DFT results

HSE06 run on Y2ZnS4 (space group Pnma) finished: calculated minimum direct energy gap = 3.38 eV
optB88-vdW run on MoSbTi₂ (space group P4/mmm) finished: density of states within about 0.2 eV of the Fermi energy = 0.834 states/eV per atom, average Fermi velocity = 3.059 10⁵ m/s
r2SCAN run on GaNbRh (space group P6̄2m) finished: Nb 4d PDOS per atom integrated over occupied states = 4.2, centre of gravity of the occupied Nb 4d states with respect to the Fermi energy = -2.71 eV, Rh 4d PDOS per atom integrated over occupied states = 8.2, centre of gravity of the occupied Rh 4d states with respect to the Fermi energy = -3.35 eV, Ga 4s PDOS per atom integrated over occupied states = 1.0, centre of gravity of the occupied Ga 4s states with respect to the Fermi energy = -7.53 eV
r2SCAN run on IrSeSi (space group P2₁/c) finished: first moment of the normalized iridium partial phonon density of states = 154 1/cm, first moment of the normalized silicon partial phonon density of states = 366 1/cm, first moment of the normalized selenium partial phonon density of states = 195 1/cm
LDA run on Fe3IrSi4 (space group R3) finished: density of states within about 0.4 eV of the Fermi energy = 0.762 states/eV per atom, spin polarisation of the electronic states near the Fermi level = 0.36 %, largest on-site spin moment = 0.347 Bohr magnetons
r2SCAN run on ScCoAl5 (space group P4/mmm) finished: lattice parameter along the a axis = 4.102 Å, lattice parameter c = 6.631 Å, density ρ = 3.553 g cm⁻³, average nearest-neighbor distance ⟨d_NN⟩ = 2.554 Å
HSE06 run on HgZn2Te3 (space group Cc), (101) surface, ending in Te over HgZn2Te, from the bulk band edges finished: VBM depth below vacuum = 5.48 eV
r2SCAN run on KSbO2 (space group C2/c) finished: ΔE_hull = 0.0 meV/atom, cohesive energy (E_coh) = 3.92 eV/atom, density ρ = 4.25 g cm⁻³, E_form (SOC) = -1.646 eV/atom
r2SCAN shifted to the HSE06 gap run on Ca4MgAl2Si3O14 (space group P1) finished: 589 nm refractive index along an indicatrix axis inclined at 30° to b = 1.65, 589 nm refractive index for polarization 32° off the c-axis = 1.66, refractive index (589 nm, nearly ⊥ bc plane) = 1.66
r2SCAN shifted to the HSE06 gap run on Sc7Cl10 (space group C2/m) finished: index of refraction at 44° to the a-axis for a wavelength of 589 nm = 2.54, 589 nm refractive index for polarization 45° off the c-axis = 2.20, 589 nm refractive index along an indicatrix axis inclined at 7° to b = 2.61
r2SCAN run on CuPtSbS2 (space group Cmc21) finished: V/N = 19.1 Å³ per atom
r2SCAN run on BaN₄ZnZr₂ (space group Cmcm) finished: valence-band separation E_v1 − E_v2 = 0.00 eV